r²SCAN run on GaBAs2 (R3m), +1% biaxial strain in the (10-10) plane finished: lattice constant c = 18.59 Å, density = 5.191 g/cm³, mean distance to the nearest neighbour = 2.186 Å, shortest distance from B to its first shell of neighbours = 2.082 Å, longest distance from B to its first shell of neighbours = 2.248 Å, strain normal to the (10-10) plane = -0.467 %